Crystal, Space group, Functional, Result
fcc neodymium, -, r²SCAN, plasma frequency 5.01 eV; root mean square (RMS) electron velocity on the Fermi surface 5.17 ×10⁵ m/s; interconnect figure of merit ρλ 10.2 ×10⁻¹⁶ Ω m²
La6TeSe3S2, C2/m, r2SCAN+rVV10, plasma frequency 3.76 eV; root mean square (RMS) electron velocity on the Fermi surface 5.10 ×10⁵ m/s; interconnect figure of merit ρλ 19.3 ×10⁻¹⁶ Ω m²; minimum plasma frequency 3.35 eV; ħω_p (max) 4.04 eV; resistivity scaling figure of merit ρλ for the best axis 17.5 ×10⁻¹⁶ Ω m²
hexagonal Mg3Ni2IrIn3, "P-62m, #189", r²SCAN, plasma frequency 4.41 eV; root mean square (RMS) electron velocity on the Fermi surface 5.54 ×10⁵ m/s; interconnect figure of merit ρλ 15.5 ×10⁻¹⁶ Ω m²; minimum plasma frequency 4.33 eV; ħω_p (max) 4.45 eV; resistivity scaling figure of merit ρλ for the best axis 12.9 ×10⁻¹⁶ Ω m²
tetragonal Y2FeGaC, "P4/mmm, #123", r²SCAN, plasma frequency 2.96 eV; root mean square (RMS) electron velocity on the Fermi surface 3.95 ×10⁵ m/s; interconnect figure of merit ρλ 23.0 ×10⁻¹⁶ Ω m²; minimum plasma frequency 2.95 eV; ħω_p (max) 3.00 eV; resistivity scaling figure of merit ρλ for the best axis 22.7 ×10⁻¹⁶ Ω m²